compound & space group & system & method & remark & electronic specific heat coefficient [mJ/(mol K²)] & expt. \\
\hline
PdNiP & P-62m, hexagonal & - & PBEsol+DMFT & - & 4.974 & - \\
Y2Co2In & Immm & - & PBEsol+DMFT & - & 17.490 & - \\
Y3Ru2Cd & P4/mmm, tetragonal & - & PBEsol+DMFT & doubtful: the k-mesh, or the interpolation on it, may be too coarse & 9.840 & - \\
NbZrN2 & P-6m2, hexagonal & - & PBEsol+DMFT & - & 3.376 & - \\
PdAuIn2 & P-3m1, trigonal & -1.5% biaxial strain in the (0001) plane & PBEsol+DMFT & - & 5.140 & - \\
HfTiO & P2/c, monoclinic & 2 + 2 superlattice & PBEsol+DMFT & - & 2.277 & - \\
LaPd2As2 & Fmmm, orthorhombic & - & PBEsol+DMFT & - & 3.540 & LaPd2As2 (ThCr2Si2 type, collapsed tetragonal, I4/mmm): Sommerfeld coefficient 5.55 mJ/(mol K²) (specific heat) \\
TaCoS2 & P21/c, monoclinic & at 6 GPa & PBEsol+DMFT & - & 10.160 & - \\
SrNi2Al9 & P6/mmm, hexagonal & - & PBEsol+DMFT & - & 9.61 & - \\
alpha-Sr2VO4 & - & - & PBEsol+DMFT & - & 33.656 & - \\
HfVSe2Te2 & P-3m1, trigonal & - & PBEsol+DMFT & - & 50.310 & - \\
CoAu5In2 & Pm, monoclinic & - & PBEsol+DMFT & - & 33.104 & - \\
V2MoS8 & Cmm2, orthorhombic & at 0.5 GPa & PBEsol+DMFT & - & 12.39 & - \\
NiPt & P4/mmm, tetragonal & on the lattice of RuPt & PBEsol+DMFT & - & 20.76 & unstrained Pt0.5Ni0.5 (alloy, disordered fcc, Fm-3m): Sommerfeld coefficient 12.81 mJ/(mol K²) (polycrystal, disordered, low-temperature specific heat) \\
MnP-type FeAs & - & - & PBEsol+DMFT & not the ground state & 12.774 & - \\
Cr3Mn4 & I4/mmm, tetragonal & (101) face, 8.2 Å film & PBEsol+DMFT & - & 41.370 & - \\